First-principles data

Within r2SCAN, SrGaGe in P-6m2 is found to have a convex hull distance ΔE$_{hull}$ of 20 meV/atom, an E$_{coh}$ of 3.45 eV atom⁻¹, a DOS at the Fermi level of 0.34 per eV per atom, a γ$_{bare}$ of 2.43 mJ/(mol K²) and a volumetric mass density of 5.14 g cm⁻³. Ca$_{5}$Au$_{2}$ in C2/c was studied in r2SCAN, where its convex hull distance ΔE$_{hull}$ equals 0.0 meV/atom, its E$_{coh}$ equals 3.04 eV atom⁻¹, its DOS at the Fermi level equals 0.76 per eV per atom, its γ$_{bare}$ equals 12.60 mJ/(mol K²), its volumetric mass density equals 4.45 g cm⁻³ and its E$_{form}$ (SOC) equals -0.587 eV atom⁻¹. Within r2SCAN, Y$_{3}$RhCu$_{3}$ in C2/m is found to have a convex hull distance ΔE$_{hull}$ of 62 meV/atom, an E$_{coh}$ of 4.59 eV atom⁻¹, a DOS at the Fermi level of 0.61 per eV per atom, a γ$_{bare}$ of 10.08 mJ/(mol K²) and a volumetric mass density of 6.58 g cm⁻³. Within r2SCAN, LaY$_{4}$Sc$_{2}$ in P1 is found to have a convex hull distance ΔE$_{hull}$ of 82 meV/atom, an E$_{coh}$ of 3.99 eV atom⁻¹, a DOS at the Fermi level of 1.11 per eV per atom, a γ$_{bare}$ of 18.34 mJ/(mol K²) and a volumetric mass density of 4.37 g cm⁻³. Cu2Au4AlSb in R-3m was studied in r2SCAN, where its convex hull distance ΔE$_{hull}$ equals 102 meV/atom, its E$_{coh}$ equals 3.51 eV atom⁻¹, its DOS at the Fermi level equals 0.32 per eV per atom, its γ$_{bare}$ equals 6.00 mJ/(mol K²), its volumetric mass density equals 12.87 g cm⁻³ and its E$_{form}$ (SOC) equals -0.065 eV atom⁻¹. TiRuGe in P$\bar{6}$2m was studied in r2SCAN, where its convex hull distance ΔE$_{hull}$ equals 55 meV/atom, its E$_{coh}$ equals 5.63 eV atom⁻¹, its DOS at the Fermi level equals 0.60 per eV per atom, its γ$_{bare}$ equals 4.23 mJ/(mol K²) and its volumetric mass density equals 8.22 g cm⁻³. Within r2SCAN, Li$_{6}$U$_{2}$ZrN$_{6}$ in P$\bar{3}$1m is found to have a convex hull distance ΔE$_{hull}$ of 33 meV/atom, an E$_{coh}$ of 4.82 eV atom⁻¹, a DOS at the Fermi level of 0.38 per eV per atom, a γ$_{bare}$ of 13.3 mJ/(mol K²), a volumetric mass density of 6.87 g cm⁻³ and an E$_{form}$ (SOC) of -1.177 eV atom⁻¹. Within r2SCAN, Hf$_{3}$Pd$_{12}$Al in P4/mmm is found to have a convex hull distance ΔE$_{hull}$ of 0.0 meV/atom, an E$_{coh}$ of 5.33 eV atom⁻¹, a DOS at the Fermi level of 0.11 per eV per atom, a γ$_{bare}$ of 4.2 mJ/(mol K²), a volumetric mass density of 12.35 g cm⁻³ and an E$_{form}$ (SOC) of -0.833 eV atom⁻¹. Within r2SCAN, ScAg$_{2}$Zn in Fm$\bar{3}$m is found to have a convex hull distance ΔE$_{hull}$ of 64 meV/atom, an E$_{coh}$ of 3.03 eV atom⁻¹, a DOS at the Fermi level of 0.58 per eV per atom, a γ$_{bare}$ of 5.44 mJ/(mol K²) and a volumetric mass density of 7.78 g cm⁻³. Within r2SCAN, Cu$_{2}$Au$_{6}$Al in Fmmm is found to have a convex hull distance ΔE$_{hull}$ of 0.0 meV/atom, an E$_{coh}$ of 3.70 eV atom⁻¹, a DOS at the Fermi level of 0.28 per eV per atom, a γ$_{bare}$ of 6.03 mJ/(mol K²), a volumetric mass density of 15.55 g cm⁻³ and an E$_{form}$ (SOC) of -0.160 eV atom⁻¹. Sr$_{2}$Ca$_{2}$Zn$_{3}$Si$_{5}$ in P$\bar{6}$m2 was studied in r2SCAN, where its convex hull distance ΔE$_{hull}$ equals 34 meV/atom, its E$_{coh}$ equals 3.45 eV atom⁻¹, its DOS at the Fermi level equals 0.21 per eV per atom, its γ$_{bare}$ equals 6.0 mJ/(mol K²) and its volumetric mass density equals 3.69 g cm⁻³. Pt$_{12}$Ga$_{3}$Si in P4/mmm was studied in r2SCAN, where its convex hull distance ΔE$_{hull}$ equals 72 meV/atom, its E$_{coh}$ equals 5.52 eV atom⁻¹, its DOS at the Fermi level equals 0.53 per eV per atom, its γ$_{bare}$ equals 19.8 mJ/(mol K²), its volumetric mass density equals 18.05 g cm⁻³ and its E$_{form}$ (SOC) equals -0.411 eV atom⁻¹. Within r2SCAN, C15 TaV2 in Fd-3m is found to have a convex hull distance ΔE$_{hull}$ of 15 meV/atom, an E$_{coh}$ of 5.89 eV atom⁻¹, a DOS at the Fermi level of 1.72 per eV per atom, a γ$_{bare}$ of 12.12 mJ/(mol K²), a volumetric mass density of 10.5 g cm⁻³ and an E$_{form}$ (SOC) of -0.129 eV atom⁻¹. Within r2SCAN, Ba$_{2}$NbO$_{4}$ in I4/mmm is found to have a convex hull distance ΔE$_{hull}$ of 6 meV/atom, an E$_{coh}$ of 6.15 eV atom⁻¹, a DOS at the Fermi level of 0.30 per eV per atom, a γ$_{bare}$ of 4.90 mJ/(mol K²) and a volumetric mass density of 6.36 g cm⁻³. Within r2SCAN, Fe3RuRh6 in P21/m is found to have a convex hull distance ΔE$_{hull}$ of 74 meV/atom, an E$_{coh}$ of 5.36 eV atom⁻¹, a DOS at the Fermi level of 0.75 per eV per atom, a γ$_{bare}$ of 17.7 mJ/(mol K²) and a volumetric mass density of 11 g cm⁻³. Within r2SCAN, YCu$_{11}$Al in C2/m is found to have a convex hull distance ΔE$_{hull}$ of 20 meV/atom, an E$_{coh}$ of 4.02 eV atom⁻¹, a DOS at the Fermi level of 0.36 per eV per atom, a γ$_{bare}$ of 10.9 mJ/(mol K²) and a volumetric mass density of 7.93 g cm⁻³.